A neutral Sr vacancy in SrPdIn2 [Cmcm] (Sr-rich) was studied in DFT-r2SCAN, where its energy of formation with atoms fixed at their unrelaxed positions equals 2.61 eV and its Δμ_tot equals 0.0 Bohr magnetons.
A neutral Cu vacancy in LaCuW2O8 [P-1] (Cu-rich) was studied in DFT-r2SCAN, where its energy of formation with atoms fixed at their unrelaxed positions equals 0.18 eV.
Within DFT-r2SCAN, a neutral Nb vacancy in Ca2Nb2O7 [P21] (site 2a at 0.41 0.44 0.17, Nb-rich) is found to have an energy of formation with atoms fixed at their unrelaxed positions of 19.06 eV and a Δμ_tot of 1 Bohr magnetons.
Within DFT-r2SCAN, V_La[0] in CaLa5N6 [C2/m] (4h site at (0, 0.16, 0.5), La-rich conditions) is found to have an energy of formation with atoms fixed at their unrelaxed positions of 9.11 eV.
Within r2SCAN+rVV10, a neutral As vacancy in In4SbAs3 [P-43m] (As-rich) is found to have an energy of formation with atoms fixed at their unrelaxed positions of 3.27 eV.
Within DFT-r2SCAN, V_Eu[0] in EuZnGe [P63/mmc] (Eu-rich) is found to have an energy of formation with atoms fixed at their unrelaxed positions of 3.55 eV and a Δμ_tot of -8.8 Bohr magnetons.
V_Sr[0] in Sr7Nb6O21 [R-3] (3a site (0, 0, 0), Sr-rich conditions) was studied in DFT-r2SCAN, where its energy of formation with atoms fixed at their unrelaxed positions equals 3.88 eV and its Δμ_tot equals 0.0 Bohr magnetons.
V_V[0] in V2CAs MAX phase (V-rich) was studied in DFT-r2SCAN, where its energy of formation with atoms fixed at their unrelaxed positions equals 3.28 eV and its Δμ_tot equals 0.0 Bohr magnetons.
A neutral B vacancy in ScIr3B4 [P63/m] (site 2b at 0 0 0, B-rich) was studied in DFT-r2SCAN, where its energy of formation with atoms fixed at their unrelaxed positions equals 1.08 eV and its Δμ_tot equals 0.0 Bohr magnetons.
V_N[0] in Ti7NbN8 [Fm-3m] (lattice site 24e, (x, y, z) = (0.25, 0, 0), at the N-rich chemical potential) was studied in DFT-r2SCAN, where its energy of formation with atoms fixed at their unrelaxed positions equals 2.95 eV and its Δμ_tot equals 0.0 Bohr magnetons.
V_F[0] in SnPO3F [P21/c] (F-rich) was studied in r2SCAN+rVV10, where its energy of formation with atoms fixed at their unrelaxed positions equals 5.47 eV and its Δμ_tot equals 1 Bohr magnetons.
Within DFT-r2SCAN, V_Cu[0] in A-site-ordered perovskite CaCu3Ru4O12 (Cu-rich) is found to have an energy of formation with atoms fixed at their unrelaxed positions of 1.88 eV and a Δμ_tot of 3 Bohr magnetons.